Simulation summary

## chalcopyrite silver indium sulfide
AMSET (on HSE06's bands) results
electron drift mobility in the photodiode: 343.1 cm2/V·s
hole mobility in the photodiode: 34.3 cm2/V·s